- Ge₆SiSn₃ [Cm], Sb_Sn defect (site 1 of 3), site fraction 1/9: PET-OMAD-S (machine-learned potential) substitutional energy 0.40 eV
- Ga₄InTe₇ [Pmn2₁], Si_Ga defect (site 2 of 2), site fraction 1/8: GGA-PBEsol substitutional energy 0.46 eV
- tetragonal iron disilicide, Be_Si defect, site fraction 1/16: HSE (remark: doubtful: it includes the strain energy of another functional's geometry) substitutional energy -0.38 eV
- FeNi₆Pd [P-6m2], Mn_Ni defect (site 1 of 2), site fraction 1/18: GGA-PBEsol substitutional energy -0.05 eV
- Be₂MgTe₃ [Cc], Au_Be defect (site 1 of 2), site fraction 1/12: GGA-PBEsol substitutional energy 1.38 eV
- ZnAl [P4/mmm], Cd substituting for Zn, 1 in 16: vdW-DF-C09 (remark: doubtful: it includes the strain energy of another functional's geometry) substitutional energy 0.43 eV
- IrNi₂Rh [I-4m2], Au_Rh defect, site fraction 1/9: BEEF-vdW (remark: doubtful: it includes the strain energy of another functional's geometry) substitutional energy 1.14 eV
- Ba₅Bi₂O₂ [P4/mmm], Se_Bi defect (12-fold site), site fraction 1/8: rev-vdW-DF2 (remark: doubtful: it includes the strain energy of another functional's geometry) substitutional energy -0.69 eV